Calculated properties

compound	symmetry	theory	result
chalcopyrite AgGaSe$_2$	-	DFT (r2SCAN)	cell volume (16 atoms) 398.2 Å³
SnGeSb4Te8	C2/m	r2SCAN+rVV10	cell volume 892.9 Å³; number of atoms in the cell 28
GaSnNbO$_6$	P$\bar{4}$2$_1$m	hybrid DFT (HSE06)	volume of the conventional unit cell (18 atoms) 201.6 Å³
CsZr$_3$Se$_6$	C2/m	DFT (r2SCAN)	cell volume 673.8 Å³; number of atoms in the cell 20
Cd3ZnS2Se2	P3m1	DFT-PBEsol	unit cell volume 199.5 Å³; number of formula units Z 1; volume per atom 24.93 Å³
CuAu-type LiBi	-	DFT (r2SCAN)	unit cell volume 47.83 Å³; number of atoms in the cell 2
SrMn$_3$O$_4$	Pmn2$_1$	r2SCAN+U	volume of the unit cell 238.1 Å³; number of formula units Z 2
rock-salt YSe	Fm-3m	SCAN	cell volume (8 atoms) 190.3 Å³
CsPS$_3$	Immm	DFT-PBEsol	unit cell volume (Z = 4) 597.5 Å³
SrH$_2$CdO$_2$Cl$_2$	P3m1	DFT-PBEsol	conventional cell volume (8 atoms) 129.2 Å³
Pb2Sn2SeS2Te	Pmmm	DFT (r2SCAN)	cell volume (8 atoms) 226.7 Å³
tetragonal spinel Cu$_2$GeO$_4$	-	DFT (r2SCAN)	volume of the unit cell 302.7 Å³; number of atoms in the cell 28; volume per atom 10.81 Å³
LaCoSn$_3$	I4mm	DFT (r2SCAN)	unit cell volume (10 atoms) 237.4 Å³; volume per atom 23.74 Å³
SrZr$_2$N$_2$S$_2$	Immm	DFT (r2SCAN)	cell volume (14 atoms) 268.7 Å³
La4IrSeS2	P2/m	PET-OMAD-S (machine-learned potential)	unit-cell volume (Z = 1) 206.4 Å³
ScMg$_8$Pt$_6$	R$\bar{3}$	DFT (r2SCAN)	cell volume V (hexagonal axes) 837.9 Å³; number of atoms in the cell 45
Ag3Au3Sn2	R-3m	DFT-PBEsol	unit cell volume (hexagonal axes, Z = 3) 445.4 Å³
Zr$_2$In	I4/mmm	HSEsol	unit-cell volume (6 atoms) 131.7 Å³; volume per atom 21.94 Å³
Mg$_4$Hf$_{11}$N$_{16}$	I4/mmm	DFT (r2SCAN)	unit cell volume 717.3 Å³; number of atoms in the cell 62; volume per atom 11.57 Å³
WMoO$_4$	P$\bar{6}$m2	rev-vdW-DF2	unit cell volume 69.17 Å³; number of formula units Z 1
NaSrBO$_3$	P2$_1$/c	DFT (r2SCAN)	unit cell volume 291.4 Å³; number of atoms in the cell 24
Mg$_2$Sc$_6$N	Fm$\bar{3}$m	DFT-PBEsol	unit cell volume (Z = 4) 740.7 Å³; volume per atom 20.58 Å³
Cu$_2$Th$_5$As$_2$O$_8$	I4/mmm	DFT (r2SCAN)	unit cell volume 529.4 Å³; number of atoms in the cell 34
Mg$_6$CdZnO$_8$	P4/mmm	PET-MAD-S 1.6 (machine-learned potential)	unit cell volume 159.3 Å³; number of formula units Z 1